Calculated properties

Fe2Al3 (No. 139) by r2SCAN (remark: The state that began with all its spins parallel has lost its moments, and lies 38 meV per spin above this order in r2SCAN, which is far less than parallel spins do in the model. So its spins don't follow the model, and none of these values can be relied on) => antiferromagnetic-to-paramagnetic transition temperature 286 K, mean-field estimate of the ordering temperature 690 K, Curie-Weiss temperature θ_CW -1260 K, bandwidth of spin-wave excitations 332 meV, maximum magnon velocity v_max 100 km/s
NaTl2VCl6 (C2/m) by r²SCAN+U+rVV10 => antiferromagnetic-to-paramagnetic transition temperature 2.2 K, mean-field estimate of the ordering temperature 4.0 K, Curie-Weiss temperature θ_CW -5.8 K, bandwidth of spin-wave excitations 1.3 meV, maximum magnon velocity v_max 0.95 km/s
perovskite potassium cobalt fluoride (No. 221) by r²SCAN+U => antiferromagnetic-to-paramagnetic transition temperature 137 K, mean-field estimate of the ordering temperature 193 K, Curie-Weiss temperature θ_CW -207 K, bandwidth of spin-wave excitations 33 meV, maximum magnon velocity v_max 12 km/s [measured: Néel temperature = 109 K, Curie-Weiss temperature = -125 K]
ScCo2NiB (No. 123) by r2SCAN => antiferromagnetic-to-paramagnetic transition temperature 392 K, mean-field estimate of the ordering temperature 498 K, bandwidth of spin-wave excitations 451 meV, maximum magnon velocity v_max 150 km/s, lowest magnon velocity 66 km/s
ScCo2Al (No. 225) by r2SCAN (remark: With all its spins parallel, the crystal lies 1.2 meV per spin above this order in r2SCAN, which is far less than in the model. So its spins don't follow the model, and none of these values can be relied on) => antiferromagnetic-to-paramagnetic transition temperature 79 K, mean-field estimate of the ordering temperature 106 K, Curie-Weiss temperature θ_CW -291 K, bandwidth of spin-wave excitations 120 meV, maximum magnon velocity v_max 63 km/s, lowest magnon velocity 49 km/s
MgInCrS4 (No. 74) by r2SCAN => antiferromagnetic-to-paramagnetic transition temperature 60 K, mean-field estimate of the ordering temperature 110 K, Curie-Weiss temperature θ_CW 44 K, bandwidth of spin-wave excitations 37 meV, maximum magnon velocity v_max 4.6 km/s, lowest magnon velocity 2.7 km/s
KCuFeS2 (No. 119) by r2SCAN => antiferromagnetic-to-paramagnetic transition temperature 21 K, mean-field estimate of the ordering temperature 68 K, Curie-Weiss temperature θ_CW -108 K, bandwidth of spin-wave excitations 8.8 meV, maximum magnon velocity v_max 3.4 km/s
CoGeF6 (No. 148) by r²SCAN+U => antiferromagnetic-to-paramagnetic transition temperature 1.8 K, mean-field estimate of the ordering temperature 3.0 K, Curie-Weiss temperature θ_CW -4.6 K, bandwidth of spin-wave excitations 0.65 meV, maximum magnon velocity v_max 0.44 km/s, lowest magnon velocity 0.11 km/s
A-site-ordered perovskite GdCu3Fe4O12 by r2SCAN => antiferromagnetic-to-paramagnetic transition temperature 591 K, mean-field estimate of the ordering temperature 826 K, Curie-Weiss temperature θ_CW -588 K, bandwidth of spin-wave excitations 98 meV [measured: Néel temperature = 240 K (perovskite, approximate)]
CaMnCoC2 (I-4m2) by r2SCAN => antiferromagnetic-to-paramagnetic transition temperature 310 K, mean-field estimate of the ordering temperature 683 K, Curie-Weiss temperature θ_CW 378 K, bandwidth of spin-wave excitations 593 meV
Ba2NiZrS5 (Cmc21) by r2SCAN => antiferromagnetic-to-paramagnetic transition temperature 51 K, mean-field estimate of the ordering temperature 191 K, Curie-Weiss temperature θ_CW -163 K, bandwidth of spin-wave excitations 57 meV, maximum magnon velocity v_max 33 km/s, lowest magnon velocity 1.9 km/s
MnHf(AsO4)2 (No. 119) by r²SCAN+U => antiferromagnetic-to-paramagnetic transition temperature 8.4 K, mean-field estimate of the ordering temperature 16 K, Curie-Weiss temperature θ_CW -20 K, bandwidth of spin-wave excitations 1.8 meV, maximum magnon velocity v_max 1.3 km/s, lowest magnon velocity 0.18 km/s